DFT results

PET-OMat-S (machine-learned potential) gives CsCaInBr₂Cl₄ (C2) a lowest zone-center optical phonon frequency (negative if imaginary) of 28.56 1/cm.
r²SCAN+U predicts that MgCrVO₄ (Imma) (remark: the crystal is unstable) has an exothermicity of the reaction with ice of 0.18 eV per molecule.
r²SCAN + SOC predicts that RuPSe (P21/c) has a spin splitting of the valence band of 0.00 meV, a valence-band spin-splitting coefficient α of 0.00 eV Å, an energy separation of the spin-split conduction bands of 0.00 meV and a linear spin-splitting coefficient of the conduction band of 0.00 eV Å.
r²SCAN+rVV10 predicts that Si₀.₈₅Sr₀.₁₅O₀.₅₃₇N₀.₈₇₆ glass (remark: a learned potential made the glass) has a material density of 3.181 g/cc, a Young's modulus (Y) of 148.936 GPa, a mean cation coordination number of 4.502, an average nearest-neighbor bond length of 1.958 Å and an E_form of -1.805 eV/atom.
DFT-r2SCAN predicts that La2Mg3Cu2 (C2/m) has an average La Bader charge of 1.07 e, an average Mg Bader charge of 0.61 e and an average Cu Bader charge of -1.98 e.
DFT-r2SCAN gives CuSc₂TaN₄ (Cm) a calculated energy gap of 0.27 eV.
PET-OMat-S+D3(BJ) (machine-learned potential) predicts that InAl₂S₃ (C2/m) has a lowest zone-center optical phonon frequency (negative if imaginary) of 58.58 1/cm.
r²SCAN+rVV10 gives orthorhombic K₂S₃(010) with a cubic Ni(100) overlayer (remark: this method failed a lab check: work of separation) an interfacial work of separation of 2.71 J m⁻².
DFT-r2SCAN predicts that Ba₃Ag₂Zn₃ (Cmcm) has a ρλ along the worst axis of 38.8 ×10⁻¹⁶ Ω m².
DFT-r2SCAN predicts that BaCaZnF₆ (Imma) has an elastic stiffness C11 of 105 GPa, an elastic stiffness C12 of 56.2 GPa, an elastic stiffness C13 of 34.7 GPa, an elastic stiffness C22 of 144 GPa, an elastic stiffness C23 of 58.2 GPa and an elastic stiffness C33 of 139 GPa.
DFT-r2SCAN predicts that La₂EuS₄ (I4̄2d) has a ΔE_hull of 0.0 meV/atom, a cohesive energy (E_coh) of 5.64 eV/atom and a D_calc of 5.52 g/cc.
DFT-PBEsol gives a (112̄0)-oriented surface of Sr₂RhGa (R3m) (8.6-Å-thick slab) an electron work function of 2.93 eV.
DFT-r2SCAN gives LiAgCu₄Ga₂S₈ (Amm2) (remark: doubtful: it includes the strain energy of another functional's geometry) a ΔH_f of -0.55 eV/atom.
DFT-r2SCAN predicts that LaY₂Ge₄ (Immm) has a L* of 71, an a* of 6, a b* value of -6 and a C* of 8.
r²SCAN+U gives ZnNiAlO₄ (C2/c) a Pugh's ratio B/G of 2.27, a longitudinal sound velocity of 7.73 km s⁻¹, a S-wave velocity V_S of 4.07 km s⁻¹, a mean sound speed of 4.55 km s⁻¹, a θ_D of 637 K and a minimum lattice contribution to the thermal conductivity of 2.0 W/(m·K).
a calculation of effective masses (r²SCAN on HSE06's structure, without spin-orbit coupling) predicts that Pb15Zr16O45(TeO3) (P1) has a ⟨m_h*⟩ of 3.72 m_e, a lowest hole effective mass in any crystal direction of 1.77 m_e, a hole effective mass in the heaviest direction of 8.85 m_e, a m*_DOS,h of 3.74 m_e, a vertical energy spacing from the valence band edge to the next band below of 1.93 eV and a smallest separation ΔE_min to the next band for near-edge hole states of 1.68 eV.